| Formula | Space group | observed | Functional | Bulk elastic modulus [GPa] |
|---|---|---|---|---|
| orthorhombic trimanganese carbide (Mn3C) | Cmcm | - | r2SCAN meta-GGA | 110 |
| monoclinic Ca2Pt2ZnSn3 | Cm | - | r2SCAN meta-GGA | 74 |
| trirutile nickel tantalate | - | - | r2SCAN meta-GGA | 210 |
| KYTe2 | R-3m | - | r2SCAN+rVV10 | 32 |
| rhombohedral LaGa3(BO3)4 | R32 | - | r2SCAN meta-GGA | 188 |
| In2GaAl3P6 | P3m1 | - | DFT (PBEsol) | 78 |
| LiF | Fm-3m | bulk modulus = 67.1 GPa (rocksalt, 293 K) | vdW-DF-cx | 68 |
| tetragonal TlSe | I4/mcm | bulk modulus = 26.8 GPa (TlSe type (TlSe I), polycrystal, 298 K, high-pressure X-ray diffraction) | r2SCAN+rVV10 | 31 |